Ga2SiS (I-42d, tetragonal) | GW (G₀W₀@r²SCAN) | theoretical least direct gap: 2.32 eV | quasiparticle weight at valence top: 0.77 | quasiparticle weight at conduction bottom: 0.78 | theoretical band gap with spin-orbit coupling: 2.25 eV | theoretical least direct gap with spin-orbit coupling: 2.32 eV